Computed values

Task: estimate the r2SCAN+D3(BJ) result for GeTiV (No. 46).
Answer: unit cell volume 176.3 Å³ and number of atoms in the cell 12

Q: What does DFT-PBEsol give for NiYZn$_4$ (No. 160)?
A: The unit cell volume (hexagonal axes, 18 atoms) is 275.2 Å³.